Compound  Space group  Method  Remark  Seebeck coefficient at zero doping and 300 K with 1/τ(E) ∝ DOS(E) [μV K⁻¹]  Seebeck coefficient at zero doping and 600 K with 1/τ(E) ∝ DOS(E) [μV K⁻¹]  Seebeck coefficient at zero doping and 900 K with 1/τ(E) ∝ DOS(E) [μV K⁻¹]
chalcopyrite CdSnAs2  I-42d  r2SCAN with spin–orbit coupling  The undoped crystal's own electrons and holes change the coefficient by 10 μV/K or more up to 10¹⁹ per cm³ at 300 K, up to 10¹⁹ at 600 K and up to 10²⁰ at 900 K, and the second set's often at heavier doping and lower temperature too. Those values, of which some even have their sign reversed, hang on the gap, and on giving electrons and holes the same relaxation time. r2SCAN usually makes a gap too narrow. HSE06 gives these bands a gap of 0.25 eV  -63  -41  -31